First-principles data

Compound	Space group	Theory	Result
AlSO₅H	C2/c	DFT (r2SCAN)	percent change of axes for 1 percent of volume (a) 0.11; percent change of axes for 1 percent of volume (b) 0.61; percent change of axes for 1 percent of volume (c) 0.18
Hf₂N₂S	P-3m1	DFT (r2SCAN)	percent change of axes for 1 percent of volume (a) 0.30; percent change of axes for 1 percent of volume (c) 0.41